Calculated properties

1. monoclinic Ti2W (space group #11): r2SCAN meta-GGA unit cell volume 99.29 Å³, number of formula units Z 2
2. cubic nickel(III) fluoride (NiF3) (space group #227): r2SCAN meta-GGA unit cell volume 947.8 Å³, number of atoms in the cell 64
3. VBO4 (space group I-4): r2SCAN+rVV10 unit cell volume (12 atoms) 159.0 Å³, volume per atom 13.25 Å³
4. tetragonal Sr2ZrTiO6 (space group #99): MACE-MPA-0 (machine-learned potential) unit cell volume 137.7 Å³, number of atoms in the cell 10
5. TiNbAlC (space group P-6m2): optB88-vdW unit cell volume 114.5 Å³, number of atoms in the cell 8
6. rhombohedral YTiN2 (space group #166): MS-PBEl unit cell volume (hexagonal axes) 142.1 Å³, number of formula units Z 3
7. L12-ordered PtFe3: SevenNet-0 (machine-learned potential) unit cell volume 52.31 Å³, number of atoms in the cell 4
8. cubic BaAuH3 (space group #221): r2SCAN meta-GGA unit cell volume 67.70 Å³, number of atoms in the cell 5
9. tetragonal YLuN2 (space group #123): PET-OMat-S (machine-learned potential) unit cell volume 56.38 Å³, number of atoms in the cell 4, volume per atom 14.10 Å³
10. hexagonal Hf2Ti3Ir (space group #194): r2SCAN meta-GGA unit cell volume 216.1 Å³, number of formula units Z 2, volume per atom 18.01 Å³
11. D023 zirconium trialuminide (space group #139): r2SCAN meta-GGA unit cell volume (16 atoms) 275.7 Å³
12. BaSrCa4P2Bi2 (space group I4mm): PBEsol+D3(BJ) unit cell volume (20 atoms) 667.9 Å³
13. wurtzite cadmium(II) selenide (space group #186): Stillinger-Weber (force field) unit cell volume (4 atoms) 110.7 Å³
14. Ge7Si2C3 (space group Cm): MACE-MPA-0 (machine-learned potential) unit cell volume 391.0 Å³, number of formula units Z 2, volume per atom 16.29 Å³
15. trigonal Ba2H3Br (space group #164): r2SCAN+rVV10 unit cell volume 128.2 Å³, number of atoms in the cell 6
16. cubic Ba12Ag6Ga (space group #204): r2SCAN meta-GGA unit cell volume 1588 Å³, number of formula units Z 2
17. TiPtPd2Si4 (space group Pm): DFT (PBEsol) unit cell volume 117.6 Å³, number of formula units Z 1
18. Ga5AlP6 (space group P3m1): DFT (PBEsol) unit cell volume (Z = 1) 241.8 Å³
19. cubic Cd4Zn12S15 (space group #217): r2SCAN+rVV10 unit cell volume 1251 Å³, number of atoms in the cell 62
20. rhombohedral MgHg2ZnS4 (space group #160): PET-OMAD-S (machine-learned potential) unit cell volume (hexagonal axes) 551.4 Å³, number of formula units Z 3
21. monoclinic La3Pt4In7 (space group #12): r2SCAN meta-GGA unit cell volume 649.0 Å³, number of formula units Z 2
22. orthorhombic Dy2SeSCl2 (space group #25): vdW-DF3-opt2 unit cell volume 162.8 Å³, number of formula units Z 1, volume per atom 27.13 Å³
23. H2PbAlO2F3 (space group P-1): DFT (PBE) unit cell volume (18 atoms) 207.8 Å³
24. orthorhombic Ca3Pd (space group #62): r2SCAN meta-GGA unit cell volume 503.8 Å³, number of atoms in the cell 16, volume per atom 31.49 Å³